Task: estimate the r2SCAN result for molybdenum technetium iron boride (MoTcFeB2) in Cmmm.
Answer: lead of the best altermagnetic order over the best other 64.3 meV per magnetic atom, mean altermagnetic splitting 0.088 eV, largest altermagnetic splitting 0.67 eV and spin polarisation of a current along its best direction 7 %